DFT results

We ran r2SCAN on tetragonal RuCeSi (P4/nmm, no. 129) and found that its d ln μ/d ln V of the magnetic moment μ is 1.69 and its K is 74.1 GPa.
When hexagonal InRhLa (P-62m, no. 189) is calculated with r2SCAN, the superconducting energy gap is 0.52 meV, the relative variation of the superconducting energy gap Δ is 24 %, the London penetration length is 81 nm, the coherence length is 80 nm, the phonon-enhanced Sommerfeld coefficient is 9.8 mJ/(K² mol of formula units) and the D(EF) including both spins is 0.78 per eV per atom.
When orthorhombic InYbRbSe₃ (Cmcm, no. 63) is calculated with r²SCAN+rVV10, the formation energy per atom is -1.45 eV atom⁻¹.
When the (101) face of chalcopyrite MgSiP₂ (top layer a half-occupied layer of P, then Mg, from the bulk band edges) is calculated with r2SCAN, the valence band maximum below the vacuum level is 5.08 eV.
When the (103) face of tetragonal Pd₂LuSi₂ (I4/mmm, no. 139) (top layer Pd, then Si) is calculated with r2SCAN, the work function is 4.25 eV.
We ran r2SCAN on orthorhombic CuLuO₃ (Pnma, no. 62) and found that its Cu–O nearest-neighbor distance is 1.83 Å and its Lu–O nearest-neighbor distance is 2.24 Å.
When rhombohedral RbHoS₂(10-14) contacted by tetragonal TaO₂(100) is calculated with r²SCAN+rVV10 with HSE06 band edges (remark: this method failed a lab check: a barrier's change between two metals on one substrate; 4f levels left out), the Ec − EF at the interface is 1.10 eV and the EF − Ev at the interface is 2.05 eV.
When orthorhombic InCu (Cmcm, no. 63) is calculated with r2SCAN, the average QTAIM atomic volume of Cu is 15.1 Å³ and the average QTAIM atomic volume of In is 19.8 Å³.